Calculated properties

Ta₄CN [I4̄m2] | SevenNet-l3i5 (machine-learned potential) | volume of the unit cell 166.7 Å³ | number of atoms in the cell 12
MgZn₄S₅ (magnesium zinc sulfide) [P3m1] | r2SCAN | cell volume 403.6 Å³ | number of formula units Z 2
intermetallic Ta₂AuMg [P4/mmm] | HSEsol | volume of the conventional unit cell (Z = 1) 70.48 Å³ | volume per atom 17.62 Å³
Y₃SbSe₆ [C2/m] | r²SCAN+rVV10 | unit cell volume 1160 Å³ | number of atoms in the cell 40
NaRhS₂ (sodium rhodium sulfide) [R3m] | PET-OMAD-S (machine-learned potential) | unit cell volume (hexagonal axes) 210.7 Å³ | number of formula units Z 3 | volume per atom 17.56 Å³
HgSn13Se26 [P-1] | r²SCAN+rVV10 | unit cell volume (Z = 1) 1070 Å³ | volume per atom 26.76 Å³
BaSrPt2Al3 [Cm] | HSE06 | conventional cell volume 324.8 Å³ | number of atoms in the cell 14
LaPtSi (lanthanum platinum silicide) [I4₁md] | WC | unit cell volume (Z = 4) 262.5 Å³ | volume per atom 21.88 Å³
In3Se4 [C2/m] | r²SCAN+rVV10 | unit cell volume (Z = 4) 751.0 Å³ | volume per atom 26.82 Å³
Sn₃GeSe₄ [Cm] | LDA | volume of the unit cell 466.2 Å³ | number of formula units Z 2
ordered YSc₀.₅Al₁.₅N₃ [C2/m] | PET-MAD-S 1.6 (machine-learned potential) | volume of the unit cell 261.0 Å³ | number of atoms in the cell 24
Zr₆RuO (zirconium ruthenium oxide) [P1̄] | r2SCAN | cell volume V 153.4 Å³ | number of atoms in the cell 8